r²SCAN gives AgScS₂ (C2/m) an elastic stiffness constant C44 of 34.0 GPa, an elastic stiffness constant C55 of 14.2 GPa, an elastic stiffness constant C66 of 9.7 GPa, an elastic stiffness constant C15 of 31.2 GPa, an elastic stiffness constant C25 of 14.7 GPa and an elastic stiffness constant C35 of -0.7 GPa.

MACE-MPA-0 (machine-learned potential) gives Ca₂SiGeO₆ (Fm-3m) (1/1 SL) a volume per atom of 10.0 Å^3/atom.

r²SCAN gives Ca₅Ga₂Si (I4/mcm) a worst-axis ρ0λ of 44.2 ×10⁻¹⁶ Ω m² and a charge-current spin polarization Pj of -3 %.

r²SCAN predicts that the (0001) Zr₂TaSn₂C₂ surface (P-3m1) has a surface energy of 0.66 J m-2.

r²SCAN predicts that Rh5AgGa4 (P4/mmm) (remark: metallic, and in good metals electrons carry most of the heat) has a bulk-to-shear modulus ratio of 2.39, a speed of sound (longitudinal) of 5.28 km/s, a transverse sound velocity of 2.74 km/s, an average sound velocity of 3.06 km/s, a θD of 379 K and a minimum phonon thermal conductivity of 1.0 W/(m K).

r²SCAN+rVV10 predicts that Pm-3m LaMg(110) on Pm-3m LuPd(110) has a work of interfacial separation of 1.89 J m-2, a shortest interfacial contact distance of 2.83 Å and a work function difference (LaMg minus LuPd) of -0.173 eV.

r²SCAN+rVV10 predicts that Sr₃BiP (Pnma) (for T = 600 K) has a frequency at which the normalised accumulated lattice thermal conductivity for 100 nm crystallites reaches 50% of 52 cm^-1 and a frequency at which the normalised accumulated lattice thermal conductivity for 100 nm crystallites reaches 90% of 153 cm^-1.

MVS gives ordered Sn₀.₅Ge₀.₅Se₂ (I-4) (3/3 SL) a median energy of optical excitations of 5.710 eV.

r²SCAN gives PuBrF2 (Cmcm) an effective density of states for holes at T = 300 K of 1.5e+21 cm⁻³, a separation of the two highest valence bands in the VBM spin channel of 0.00 eV and a magnitude of the VBM offset between spin channels of 1.68 eV.

r²SCAN gives NiAu₂Zn₄ (I4/mmm) a λ at the reflectance dip of 390 nm and a reflectivity at the dip of 42 %.

r²SCAN+rVV10 gives C10H12Br4O (P21) an electric field gradient Vzz at O of 16.3 ×10²¹ V/m², an O quadrupolar asymmetry parameter ηQ of 0.98, a magnitude of the O quadrupole coupling constant of 10.1 MHz and a highest O NQR frequency of 2.68 MHz.

HSE gives the (B_Ge–Sb_Ge) defect complex in germanium (remark: shallow levels aren't counted) an only stable charge state of 0 e.

r²SCAN+rVV10 predicts that Ca₆Te₅ (C2/m) (remark: without LO-TO splitting) has a highest optical phonon frequency at Γ of 221 cm^-1.

r²SCAN predicts that Cu2Si2AsP3 (C2) (at 300 K) (remark: metallic, and in good metals electrons carry most of the heat; the lattice part leaves out scattering by electrons, so may be too high) has a grain-interior phonon thermal conductivity parallel to a at 100 nm grain size of 5.8 W/(m K), a phonon thermal conductivity in the b direction inside one 100 nm grain of 4.2 W/(m K) and an intragrain lattice thermal conductivity along c for a grain size of 100 nm of 5.7 W/(m K).

r²SCAN gives Ba2Zn4In3Al (P-4m2) a CIELAB lightness L* of 79, an a* value of 2, a CIELAB yellow-blue coordinate b* of -1 and a C* of 2.

r²SCAN predicts that pyrochlore-type Pd₂In₂O₇ (for T = 600 K) has a frequency at which the normalised accumulated lattice thermal conductivity for 100 nm crystallites reaches 50% of 74 cm^-1 and a frequency at which the normalised accumulated lattice thermal conductivity for 100 nm crystallites reaches 90% of 277 cm^-1.

r²SCAN gives ordered Mg₀.₅Hg₁.₅In (P-6m2) a volume per atom of 24.3 Å^3/atom.

r²SCAN predicts that Ti₁₀AlSb₅ (I422) has an electric field gradient Vzz at Al of 2.80 ×10²¹ V/m², an Al quadrupolar asymmetry parameter ηQ of 0.00, a magnitude of the Al quadrupole coupling constant of 9.92 MHz and a highest Al NQR frequency of 2.98 MHz.

r²SCAN predicts that AgNiS₄ (P2/c) has a C_abs/V of a small sphere in water (400–700 nm) of 14 μm²/μm³ and a C_abs/V of a small sphere in water (700–1350 nm) of 8.3 μm²/μm³.

r²SCAN+rVV10 predicts that a Pm-3m SrHg(110)/R-3c InF₃(01-12) stack has a shortest interfacial contact distance of 2.31 Å and an interface dipole Δ of -1.40 eV.

r²SCAN gives TmCr₂Si₂ (I4/mmm) a worst-axis ρ0λ of 25.9 ×10⁻¹⁶ Ω m².

PET-MAD-S 1.6 (machine-learned potential) predicts that LuScAu2O6 (P2/m) (+4.5% biaxial strain in the (100) plane) has a min. optical phonon freq. at Γ (imag. as negative) of 38.79 cm^-1.

r²SCAN+rVV10 predicts that LaPd2GeSb (P4/nmm) has a blueshift of the highest-frequency Raman-active mode under 1% linear compression of 14.2 cm^-1.

GGA-PBEsol gives NaCuS (P6₃/mmc) (remark: without LO-TO splitting) a highest optical phonon frequency at Γ of 283 cm^-1.